DFT results

formula, symmetry, method, remark, formation energy per atom [eV atom⁻¹], measured
Sr2Ir2CuSi3, Amm2, r2SCAN, -, -0.53, -
trigonal LiSnGaF6, "P312, #149", PBEsol, -, -2.60, -
tetragonal AgGaSe2, "P-4m2, #115", PBEsol+D3(BJ), -, -0.31, "AgGaSe2 (I-42d): formation enthalpy -239.4 kJ/mol (298 K, EMF)"
BaInBi4, F-43m, r2SCAN+rVV10, -, -0.30, -
PrAu9Zn3, C2/m, r2SCAN, -, -0.36, -
tetragonal Cu2RhIn, "P4/mmm, #123", r2SCAN, -, -0.19, -
triclinic K6RhF12, "P-1, #2", r2SCAN, -, -2.39, -
monoclinic ordered NbW2.5Mo2.5, "C2/m, #12", r2SCAN, -, -0.06, -
rhombohedral Sr2IrAl2, "R-3m, #166", r2SCAN, -, -0.52, -
trigonal Ca2Nd2Mn2O9, "P321, #150", HSE06, -, -2.67, -
tetragonal Ga2SnBi2, "I4/mmm, #139", MS-PBEl, doubtful: it includes the strain energy of another functional's geometry, 0.09, -
orthorhombic ordered Mg0.5Hg0.5S, "Pmc21, #26", HSE06, -, -0.88, -
CdHgZn2Te4, R3m, LDA, -, -0.30, -
BaSn, P63/mmc, r2SCAN, -, -0.59, -
monoclinic Gd2Te4O11, "C2/c, #15", r2SCAN, -, -1.96, -
rhombohedral ordered Mg0.5Cd0.5O, "R-3m, #166", r2SCAN, -, -2.06, -